DFT results

We ran GGA-PBEsol on GaIn$_4$As$_3$Sb$_2$ [Imm2, #44] and found that its unit-cell volume is 473.5 Å³ and its number of formula units Z is 2. We ran r²SCAN on Mn$_5$Na$_4$O$_{12}$ [C2/c, #15] and found that its unit-cell volume is 923.2 Å³, its number of formula units Z is 4 and its volume per atom is 10.99 Å³. We ran optB88-vdW on WTa$_4$ [R$\bar{3}$m, #166] and found that its unit-cell volume (hexagonal axes, Z = 3) is 265.4 Å³. We ran HSE on Ga$_2$BaSiS$_6$ [P1, #1] and found that its unit-cell volume is 234.7 Å³, its number of formula units Z is 1 and its volume per atom is 23.47 Å³. When Mg3CdO4 [P-43m] is calculated with GGA-PBEsol, the unit-cell volume (8 atoms) is 103.2 Å³. When MgNiCe [P$\bar{6}$2m, #189] is calculated with r2SCAN+rVV10, the unit-cell volume is 179.6 Å³, the number of formula units Z is 3 and the volume per atom is 19.95 Å³. We ran GGA-PBEsol on BiMgCa [I4/mmm, #139] and found that its unit-cell volume (Z = 4) is 330.6 Å³ and its volume per atom is 27.55 Å³. We ran GGA-PBE on AlInCs$_2$H$_6$ [Fm$\bar{3}$m, #225] and found that its unit-cell volume is 703.1 Å³, its number of formula units Z is 4 and its volume per atom is 17.58 Å³. We ran r2SCANh on TcMo$_7$Zn$_{23}$CuN$_{32}$ [Cm, #8] and found that its unit-cell volume (Z = 2) is 1541 Å³ and its volume per atom is 12.04 Å³. We ran r2SCAN+rVV10 on Bi4Sb3Cl21 [R3] and found that its unit-cell volume (hexagonal axes, 168 atoms) is 4890 Å³. When AlTlCu$_2$Se$_3$S [P1, #1] is calculated with r²SCAN, the unit-cell volume (8 atoms) is 181.7 Å³. We ran GGA-PBEsol on NbTi$_6$Sc [P$\bar{6}$m2, #187] and found that its unit-cell volume (8 atoms) is 140.0 Å³ and its volume per atom is 17.50 Å³. We ran r²SCAN on NbSb$_6$O$_{12}$ [R$\bar{3}$, #148] and found that its unit-cell volume (hexagonal axes) is 898.4 Å³ and its number of atoms in the cell is 57. We ran PET-OMat-S (machine-learned potential) on SnSi2 [P3m1] and found that its unit-cell volume is 151.5 Å³ and its number of formula units Z is 2. We ran r2SCAN+D4 on BiTbTe$_3$ [R3m, #160] and found that its unit-cell volume (hexagonal axes, 15 atoms) is 524.7 Å³. When Mg$_3$GeTa$_6$O$_{20}$ [Cmm2, #35] is calculated with HSE, the unit-cell volume is 669.6 Å³, the number of atoms in the cell is 60 and the volume per atom is 11.16 Å³. When SnZn$_2$SiO$_6$ [R3, #146] is calculated with GGA-PBE, the unit-cell volume (hexagonal axes, 30 atoms) is 306.2 Å³. We ran r²SCAN on Au$_5$Ca$_4$Ge$_3$ [Cm, #8] and found that its unit-cell volume is 512.9 Å³ and its number of formula units Z is 2. We ran r2SCAN+rVV10 on BaBiTeS2 [Pm] and found that its unit-cell volume (Z = 4) is 620.4 Å³. We ran MACE-MPA-0+D3(BJ) (machine-learned potential) on SiGeS4 [I41/a] and found that its unit-cell volume is 510.1 Å³ and its number of formula units Z is 4. When vacancy-ordered double perovskite rubidium hexabromostannate is calculated with GGA-PBEsol, the unit-cell volume (36 atoms) is 1200 Å³. When Mo$_4$NiNb [Cmmm, #65] is calculated with r²SCAN, the unit-cell volume (Z = 2) is 183.6 Å³ and the volume per atom is 15.30 Å³. When L12 TiCo3 [Pm-3m] is calculated with LDA (remark: doubtful), the unit-cell volume (Z = 1) is 42.78 Å³. We ran r2SCAN+rVV10 on MoSnO$_5$ [Cc, #9] and found that its unit-cell volume (Z = 4) is 330.1 Å³. We ran r2SCAN+D3 on EuTe [F-43m] and found that its unit-cell volume (Z = 4) is 387.9 Å³. We ran GGA-PBE on Sc2Pt3Si2 [Pbam] and found that its unit-cell volume is 228.1 Å³, its number of formula units Z is 2 and its volume per atom is 16.29 Å³. When gold (Au) is calculated with r²SCAN, the unit-cell volume is 70.20 Å³ and the number of atoms in the cell is 4. When pseudobrookite-type magnesium dititanate is calculated with r²SCAN, the unit-cell volume (32 atoms) is 363.8 Å³. When Li6PO5I [F-43m] is calculated with SOGGA, the unit-cell volume (Z = 4) is 586.8 Å³. We ran r²SCAN on potassium tetrabromopalladate(II) (K$_2$PdBr$_4$) [P4/mmm, #123] and found that its unit-cell volume (7 atoms) is 238.4 Å³ and its volume per atom is 34.06 Å³. When PaLaRa$_2$O$_6$ [C2/m, #12] is calculated with r²SCAN, the unit-cell volume (Z = 2) is 370.0 Å³ and the volume per atom is 18.50 Å³. When SnLi$_2$ [P$\bar{3}$m1, #164] is calculated with r²SCAN, the unit-cell volume (3 atoms) is 56.31 Å³.